## LuO2Rb (R-3m), gap: HSE06, wavelength: 589, thickness: 500
r²SCAN with independent particles and HSE06's gap, at 589 nm results
refractive index n at 589 nm (below the direct band gap): 1.89
birefringence Δn at 589 nm for a photon energy below the direct gap: 0.061